{"compound": "junction between GaAsSb (Sb content 50%) and InAlAs (In content 18.75%), strained to In0.15Ga0.85As (001)", "method": "HSE06+SOC", "conduction band offset ΔEc (positive if lower in GaAs0.5Sb0.5) [eV]": 0.0692, "valence band offset ΔEv (positive if lower in In0.1875Al0.8125As) [eV]": 1.04, "computed band gap Eg of GaAs0.5Sb0.5 [eV]": 0.844, "computed band gap Eg of In0.1875Al0.8125As [eV]": 1.95}
{"compound": "junction between SiGe (Ge content 87.5%) and SiGe (Ge content 50%), strained to Si (001)", "method": "HSE06+SOC", "conduction band offset ΔEc (positive if lower in Si0.125Ge0.875) [eV]": -0.152, "valence band offset ΔEv (positive if lower in Si0.5Ge0.5) [eV]": 0.399, "computed band gap Eg of Si0.125Ge0.875 [eV]": 0.534, "computed band gap Eg of Si0.5Ge0.5 [eV]": 0.781}
{"compound": "In0.625Al0.375As0.75P0.25/InP on InP(001)", "method": "HSE06+SOC", "conduction band offset ΔEc (positive if lower in In0.625Al0.375As0.75P0.25) [eV]": -0.159, "valence band offset ΔEv (positive if lower in InP) [eV]": 0.175, "computed band gap Eg of In0.625Al0.375As0.75P0.25 [eV]": 1.369, "computed band gap Eg of InP [eV]": 1.384}
{"compound": "junction between PbSnO3 and La0.5Y0.5ScO3, strained to NdScO3 (001)", "method": "a dielectric-dependent hybrid+SOC", "remark": "this method failed a lab check: barrier for electrons", "conduction band offset ΔEc (positive if lower in PbSnO3) [eV]": 2.610}
{"compound": "junction between Al0.5625Ga0.4375As0.3125Sb0.6875 and InAs, strained to InAs (001)", "method": "HSE06+SOC", "conduction band offset ΔEc (positive if lower in Al0.5625Ga0.4375As0.3125Sb0.6875) [eV]": -1.067, "valence band offset ΔEv (positive if lower in InAs) [eV]": 0.272, "computed band gap Eg of Al0.5625Ga0.4375As0.3125Sb0.6875 [eV]": 1.095, "computed band gap Eg of InAs [eV]": 0.300}
{"compound": "junction between InGaAs (In content 25%) and GaAs, strained to Al0.4375Ga0.5625As (001)", "method": "HSE06+SOC", "conduction band offset ΔEc (positive if lower in In0.25Ga0.75As) [eV]": 0.239, "valence band offset ΔEv (positive if lower in GaAs) [eV]": 0.106, "computed band gap Eg of In0.25Ga0.75As [eV]": 0.945, "computed band gap Eg of GaAs [eV]": 1.290}
{"compound": "junction between AlAsP (P content 56.25%) and AlAsP (P content 43.75%), strained to AlAs0.5625P0.4375 (001)", "method": "HSE06+SOC", "conduction band offset ΔEc (positive if lower in AlAs0.4375P0.5625) [eV]": 0.073, "valence band offset ΔEv (positive if lower in AlAs0.5625P0.4375) [eV]": -0.057, "computed band gap Eg of AlAs0.4375P0.5625 [eV]": 2.022, "computed band gap Eg of AlAs0.5625P0.4375 [eV]": 2.038}
{"compound": "junction between CdTe and HgMgTe (Hg content 50%), strained to CdTe (110)", "method": "HSE06+SOC", "conduction band offset ΔEc (positive if lower in CdTe) [eV]": -0.170, "valence band offset ΔEv (positive if lower in Hg0.5Mg0.5Te) [eV]": 0.057, "computed band gap Eg of CdTe [eV]": 1.266, "computed band gap Eg of Hg0.5Mg0.5Te [eV]": 1.154}